Formula, Symmetry, System, Functional, Electronic density of states near the Fermi level (within about 0.4 eV) [states/eV per atom]
ordered Zr1.5Ti0.5MoN3, P-1, "neutral molybdenum-on-zirconium antisite defect (Mo_{Zr}) (site 2 of 2), 36-atom host supercell", HSE06, 0.261
TaNi, P6_3/mmc, -, TM, 1.103
Hf3TaSiGe, C2, -, HSE06, 0.325
HfCoAl5, P4/mmm, "neutral Al-on-Hf antisite, 28-atom cell", rSCAN, 0.348